Simulation summary

compound; symmetry; case; theory; remark; result; experiment
hexagonal LiO(0001) on top of tetragonal MgF2(101); -; -; r2SCAN+rVV10; -; "W_sep 0.54 J/m2; shortest interfacial contact distance 1.82 angstrom; interfacial dipole energy -2.09 eV"; -
Y3O4Br; #63; -; DFT-r2SCAN; -; "ion-clamped dielectric constant 3.78; ionic dielectric constant 9.19; optical index n 1.94; Δn 0.021; sub-gap reflectivity R 0.103; electronic polarizability αe 15.9 Å³ per formula unit"; -
ordered Cd0.6Hg0.4Se0.2Te0.8; #160; neutral Cd vacancy defect (VCd) (next to 1 Se and 3 Te), simulation box of 40 atoms; SOGGA; -; theoretical energy separation between the highest filled and lowest empty states 0.000 eV; -
lutetium sesquioxide (Lu2O3); #167; temperature: 300, mass of: O, mass: 4.0; Boltzmann equation in r2SCAN, with O's mass set to 4; -; "off-diagonal share of the phonon thermal conductivity at 300 K from r2SCAN Boltzmann transport with one atomic species assigned a different mass 1.00 %; four-phonon contribution to the total scattering rate of heat-carrying phonons at 300 K with one element's mass modified (BTE, r2SCAN) 4.0 %; phonon mean free path at 50% cumulative lattice thermal conductivity at 300 K (BTE, r2SCAN, one element's mass changed) 135.4 nm; a-axis lattice thermal conductivity κ_lat at 300 K with mass substitution on one element (r2SCAN, phonon BTE) 28.14 W/mK; r2SCAN lattice thermal conductivity κ_lat in the b direction at 300 K from the Boltzmann transport equation with one element's mass altered 28.14 W/mK; c-axis lattice thermal conductivity at 300 K from the Boltzmann transport equation in r2SCAN with the atomic mass of one element altered 24.53 W/mK"; -
Ti4FeCo5; #123; -; DFT-r2SCAN; -; N(EF) 0.47 per eV per atom; -
ordered AlAs0.5P0.5(110) surface; #122; top layer Al2AsP, then Al2AsP; DFT-r2SCAN; -; "change in distance of the outermost Al atoms from the slab midplane on relaxation -0.45 angstrom; change in distance of the outermost As atoms from the slab midplane on relaxation 0.23 angstrom; change in distance of the outermost P atoms from the slab midplane on relaxation 0.15 angstrom"; -
BaSrCaMg; P4mm; -; DFT-r2SCAN; -; "zz component of the Mg electric-field-gradient tensor in its principal axis system 0.11 ×10²¹ V/m²; EFG asymmetry parameter η at the Mg site 0.00; Mg NQCC (absolute value) 0.531 MHz; highest pure quadrupole resonance frequency of magnesium 0.159 MHz"; -
NiHfCl6; #163; -; r2SCAN+rVV10; -; "largest local moment 1.60 μ_B; magnetic polarization J 0.00 T; energy of the lowest non-ferromagnetic order relative to the ferromagnetic state -1 meV per magnetic atom"; -
KCu2(SeO4)2(OH)2; #12; -; r2SCAN shifted to the HSE06 gap; -; "theoretical energy difference ΔE (absorption onset minus band gap) 0.00 eV; photon energy hν at the 10 per micron onset of direct absorption 1.53 eV; direct contribution to the absorption coefficient at 589 nm 2.0 per μm; theoretical maximum power conversion efficiency of a 0.5 μm thick solar cell from direct absorption 27.0 %"; -
Fr3Hg2Cl7; #139; -; DFT-HSE06; -; "theoretical Eg^dir 2.80 eV; theoretical band-gap energy (incl. SOC) 1.49 eV; theoretical direct band gap with SOC 2.64 eV"; -
AuCu3-type PuPd3; #221; -; DFT-r2SCAN; -; "N_6d(EF) of Pu in states/(eV·Pu atom) 0.30; N_5f(EF) of Pu in states/(eV·Pu atom) 2.04; N_4d(EF) of Pd in states/(eV·Pd atom) 0.16"; -
CdLi2SiTe4; #121; -; DFT-PBEsol; -; theoretical Eg 1.24 eV; -
ScTi3Sn2N2; #156; -; DFT-r2SCAN; -; density of states at the Fermi level with spin-orbit coupling 0.57 per eV per atom; -
UAuSb2; #129; -; DFT-r2SCAN; -; N(EF) 0.34 per eV per atom; -
Ca5Si2O8(CO3); P21/c; interstitial H; DFT-HSE06; -; "transition level ε(+1/-1) measured from the VBM 4.16 eV; transition level ε(+1/-1) measured down from the CBM 2.23 eV"; -
LuTa3O9; #11; -; DFT-r2SCAN; -; "electron effective mass along the b axis 0.79 m₀; electron effective mass me* at 26° from c 1.2 m₀; me* at 26° from the (100) plane normal 3.5 m₀"; -
YSc2AgC; #123; -; DFT-r2SCAN; -; "reflectivity at 450 nm 46 %; reflectivity at 550 nm 43 %; reflectivity at 633 nm 43 %; reflectivity at 650 nm 42 %"; -
NiIrSb; P4/nmm; -; DFT-HSE06; -; theoretical band-gap energy (incl. SOC) 0.00 eV; -
Ba4ZrAs4; P42/nmc; -; r2SCAN+rVV10; -; "hull distance 3 meV/atom; energy of cohesion 4.37 eV/atom; density 4.93 g/cc"; -
amorphous La2Si2O7 on a GaN substrate; -; -; r2SCAN with hybrid band edges; "a learned potential made the glass; this method failed a lab check: barrier for electrons"; CBO (La2Si2O7 relative to GaN) 2.631 eV; -
L12 Pt3Al; -; under biaxial strain of +1% in the (111) plane; v2-sregTM; -; "D(E) averaged from about 0.2 eV below to about 0.2 eV above EF 0.686 states/eV per atom; average electron speed at the Fermi level 3.798 10⁵ m/s"; -
CrNi6Au; #123; -; r2SCAN + SOC; -; "Au orbital moment for magnetization along the c axis 0.035 μ_B; Au orbital magnetic moment (spin quantization axis along a) 0.024 μ_B"; -
Ag3Sn; Imm2; -; HISS; -; theoretical Eg 0.00 eV; Ag3Sn (Pmmn): band gap 0 eV (a metal, no gap)
CsPrHgSe3; #63; -; DFT-HSE06; 4f levels left out; theoretical Eg 2.26 eV; -
Ba2CaAl2As4; #12; -; r2SCAN+rVV10; -; "average Ba vibrational frequency ωav 80 cm⁻¹; average Ca vibrational frequency ωav 179 cm⁻¹; average Al vibrational frequency ωav 271 cm⁻¹; average As vibrational frequency ωav 145 cm⁻¹"; -
Hf2Ge; #189; -; DFT-r2SCAN; -; "Hf 5d orbital occupancy per atom 3.1; occupied Hf 5d band centre relative to EF -1.83 eV; Ge 4s orbital occupancy per atom 1.3; occupied Ge 4s band centre relative to EF -9.21 eV; Ge 4p orbital occupancy per atom 3.1; occupied Ge 4p band centre relative to EF -3.11 eV"; -
Ba(ClO4)2; Fddd; -; DFT-r2SCAN; -; εs 7.8; -
C28H24O4S4; #2; -; r2SCAN+rVV10; -; "nearest-neighbour bond length d(H–O) 0.98 angstrom; nearest-neighbour bond length d(C–H) 1.08 angstrom; nearest-neighbour bond length d(C–O) 1.34 angstrom; nearest-neighbour spacing d(C–C) 1.39 angstrom; nearest-neighbour bond length d(C–S) 1.76 angstrom"; -
CaMgBi2; P4/nmm; -; r2SCAN+rVV10; metallic, and in good metals electrons carry most of the heat; "bulk modulus divided by modulus of rigidity 1.55; compressional wave velocity 3.19 km/s; shear wave velocity 1.88 km/s; average acoustic velocity 2.08 km/s; Debye temperature 201 K; κph,min 0.41 W/mK"; -
La2PdAu3Al4; #115; -; DFT-r2SCAN; -; "spectral position of the reflectivity minimum 560 nm; reflectance at the dip minimum 49 %"; -
CsYSeS; #164; -; r2SCAN+rVV10 shifted to the HSE06 gap; -; "ordinary-ray index of refraction at a wavelength of 589 nm 2.36; index of refraction along c at a wavelength of 589 nm 2.29"; -
Nb2CAs MAX phase; -; spin-orbit: if heavy; phonons alone in r2SCAN, at 300 K; -; "phonon-limited electrical resistivity at 300 K (r2SCAN, including any spin-orbit correction) 18.09 uOhm cm; conduction-electron mean free path at 300 K calculated with r2SCAN plus any correction for spin-orbit interaction 7.3 nm"; -